Q: What does r2SCAN give for YSi2B2 (I4/mmm)?
A: The total magnetic moment per formula unit is 0.00 μB.

Task: estimate the r2SCAN+rVV10 result for Sr4Cd2As2Se3 (P-3m1).
Answer: total magnetic moment per formula unit 0.00 μB

Q: What does r2SCAN give for Mn2NiAu2 (I4/mmm)?
A: The total magnetic moment per formula unit is 0.00 μB.

Q: What does r2SCAN give for HgCd2 (I4/mmm)?
A: The total magnetic moment per formula unit is 0.00 μB.